CaFe₂C₄O₁₂ (space group R-3)
functional: r²SCAN+U
V/N: 10.7 Å³ per atom

La4IrPtI2 (space group P2/m)
functional: r²SCAN+rVV10
shortest La–Ir bond length: 2.83 Å
shortest La–Pt bond length: 2.91 Å
shortest La–I bond length: 3.51 Å